Simulation summary

When the Ni(i) defect in CsC2N5 (space group C2/c, no. 15) is calculated with r²SCAN (remark: for that concentration alone), the E_bind (single Ni interstitial) is -1.31 eV.